First-principles data

trigonal ordered GaSe0.75S0.25 (P3m1); r2SCAN with independent particles and vdW-DF-cx's gap, where absorption reaches 1 per μm; photon energy at α = 1 × 10⁴ cm⁻¹ 1.64 eV
AgNbMoO6 (Cm); r2SCAN with independent particles and HSE06's gap, where absorption reaches 1 per μm (remark: by direct transitions alone, 0.16 eV above the indirect gap); photon energy at α = 1 × 10⁴ cm⁻¹ 2.48 eV